Calculated properties

formula & symmetry & theory & remark & result \\
\hline
Mo2Te3 & C2/m, monoclinic & r2SCAN+rVV10 & the magnetic order is undecided & magnetic moment 0.1 μB per formula unit \\
Cu2GaMn & Fm-3m, cubic & DFT (r2SCAN) & - & total magnetic moment 3.84 μB per formula unit \\
CdCu2GeO4 & P2/m, monoclinic & HSE06+D3 & - & net magnetic moment 0.00 μB/formula unit \\
LiCu3ZnSi2S7 & Cc & hybrid DFT (HSE06) & - & magnetic moment 0.00 μB per formula unit \\
Fe2Ge2Y & I4/mmm, tetragonal & DFT (r2SCAN) & - & net magnetic moment per f.u. 5.29 Bohr magnetons \\
CsO3Pa & Pm-3m, cubic & r2SCAN+rVV10 & - & magnetic moment 0.00 μB/formula unit \\
Ir3PmSi2 & Imma, orthorhombic & DFT (r2SCAN) & 4f moments left out & net magnetic moment per f.u. 0.00 Bohr magnetons \\
La3OTl & Pm-3m, cubic & r2SCAN+rVV10 & - & total magnetization 0.00 μB per formula unit \\